Ba<sub>2</sub>SrZr<sub>3</sub>O<sub>9</sub> [Pmm2, No. 25]; rigid-ion Morse (force field) (remark: doubtful); unit cell volume: 219.7 Å³; number of atoms in the cell: 15; volume per atom: 14.64 Å³
Pb2Sn2S3Te [Pmmm]; DFT-PBE; unit cell volume: 225.1 Å³; number of atoms in the cell: 8
CoPt2Pd [P4/mmm]; DFT-r2SCAN; unit cell volume (Z = 1): 56.86 Å³; volume per atom: 14.21 Å³
TiRuAl2 [Fm-3m]; PET-OMat-S (machine-learned potential); unit cell volume: 235.1 Å³; number of atoms in the cell: 16
InPb3 [Fm-3m]; DFT-PBEsol; unit cell volume (16 atoms): 464.4 Å³
TaV<sub>5</sub> [P-3m1, No. 164]; DFT-r2SCAN; unit cell volume: 84.62 Å³; number of atoms in the cell: 6
ordered SrZr<sub>0.5</sub>Ti<sub>0.5</sub>O<sub>3</sub> [Pmm2, No. 25]; DFT-PBEsol; unit cell volume: 131.5 Å³; number of atoms in the cell: 10
CsTlPuTe<sub>3</sub> [P2<sub>1</sub>/m, No. 11]; r2SCAN+rVV10; unit cell volume: 475.2 Å³; number of atoms in the cell: 12; volume per atom: 39.60 Å³
BaLiP [P6<sub>3</sub>/mmc, No. 194]; DFT-PBEsol; unit cell volume (6 atoms): 148.0 Å³; volume per atom: 24.67 Å³
AgInS<sub>2</sub> [R-3m, No. 166]; DFT-PBEsol; unit cell volume (hexagonal axes, 12 atoms): 229.9 Å³
CaZn<sub>5</sub> [P6/mmm, No. 191]; vdW-DF-cx; unit cell volume: 99.43 Å³; number of atoms in the cell: 6
CsLuTe<sub>2</sub> [R-3m, No. 166]; DFT-PBEsol; unit cell volume (hexagonal axes): 438.9 Å³; number of formula units Z: 3